formula, symmetry, method, result
TiRuW2N4, Pmm2, rSCAN, density of electronic states g(E) within roughly 0.2 eV on either side of the Fermi level 0.425 states/eV per atom
I4/mcm Hf2Si(001) on Fm-3m Au(100), -, r²SCAN+rVV10, work of separation (WoS) 4.47 J m-2; shortest nearest-neighbor distance across the interface 2.80 Å; ΔΦ (Hf2Si relative to Au) -0.813 eV
Sr3AuIn, C2/m, DFT (r2SCAN), nearest-neighbour In–In distance 3.05 Å; NN Sr–Au separation 3.15 Å
C12H17NO3, "P-1, no. 2", r²SCAN+rVV10, V_zz(N) -5.89 ×10²¹ V/m²; nitrogen electric field gradient (EFG) asymmetry parameter 0.35; magnitude of the N quadrupole coupling constant 2.91 MHz; highest zero-field quadrupole resonance frequency of the N nuclei 2.44 MHz